When the (11-20) surface of BaTiH4 [R-3m] (8.6 Å film) is calculated with r²SCAN, the distance between the film's outermost nuclei is 7.952 Å and the shortest distance between two atoms is 1.859 Å.